Calculated properties

When orthorhombic SiS2 (Ibam, orthorhombic) (+2% uniaxial strain along [001]) is calculated with HSE06+D3, the largest S–ligand distance in the first coordination shell is 2.134 Å and the average lateral strain is -0.177 %.